Within DFT-r2SCAN, monoclinic Zn5SrSe6 in C2/m is found to have a formation energy of -0.81 eV/atom.
Within DFT-r2SCAN, monoclinic SrSnP2O8 in C2/m is found to have a formation energy of -2.58 eV/atom.
Within WC, tetragonal ordered Ta2.5Nb0.5Si2 in P4/m (remark: doubtful: it includes the strain energy of another functional's geometry) is found to have a formation energy of -0.60 eV/atom.
LiBeSb in R3m was studied in r2SCAN+rVV10, where its formation energy equals -0.33 eV/atom.
Within DFT-r2SCAN, Ca2Mg2Cu6Zn9 in R-3m is found to have a formation energy of -0.18 eV/atom.
Within r2SCAN+U, tetragonal CoLaSr2O5 in P4/nmm is found to have a formation energy of -2.78 eV/atom.
Within HSEsol, Sr2InNbO6 in P21/c is found to have a formation energy of -2.79 eV/atom.
Within r2SCAN+rVV10, hexagonal Bi2In2Ba in P63/mmc is found to have a formation energy of -0.52 eV/atom.
monoclinic Ga4AuAgPt2 in Pm was studied in MACE-MPA-0 (machine-learned potential), where its formation energy equals -0.41 eV/atom.
Within DFT-r2SCAN, SrY2F8 in C2/m is found to have a formation energy of -4.41 eV/atom.
monoclinic BiSbSe3 in Cm was studied in MACE-MPA-0 (machine-learned potential), where its formation energy equals -0.32 eV/atom.
Within PBEsol+D3(BJ), monoclinic C2H6N4O2 in P21/c (remark: doubtful: it includes the strain energy of another functional's geometry) is found to have a formation energy of -0.46 eV/atom.
Within DFT-r2SCAN, CaMg2Se3 in Immm is found to have a formation energy of -1.71 eV/atom.
monoclinic La6Te4SO in C2/m was studied in BEEF-vdW, where its formation energy equals -1.81 eV/atom.
Within DFT-HSE06, hexagonal RuNbZrC in P63mc is found to have a formation energy of -0.52 eV/atom.
Within BEEF-vdW, tetragonal ordered Hf0.2Zr0.3Ti0.5Zn in I4mm (remark: doubtful: it includes the strain energy of another functional's geometry) is found to have a formation energy of -0.19 eV/atom.
Na3PdRh3O8 in R-3m was studied in DFT-r2SCAN, where its formation energy equals -1.21 eV/atom.
Within DFT-r2SCAN, monoclinic Sb2O9Te2 in P21/c is found to have a formation energy of -1.27 eV/atom.
LaRh2GeSb in P4/nmm was studied in DFT-r2SCAN, where its formation energy equals -0.96 eV/atom.
Within DFT-r2SCAN, Ni2Zn in P-3m1 is found to have a formation energy of -0.12 eV/atom.
Within DFT-r2SCAN, MoMnC in Pmn21 is found to have a formation energy of -0.07 eV/atom.
Within DFT-r2SCAN, orthorhombic Rh2BaSi in Pmmn is found to have a formation energy of -0.66 eV/atom.
Within r2SCAN+U+rVV10, cubic NiPbRb2Br6 in Fm-3m is found to have a formation energy of -1.28 eV/atom.
K6InSb3 in P1 was studied in r2SCAN+rVV10, where its formation energy equals -0.58 eV/atom.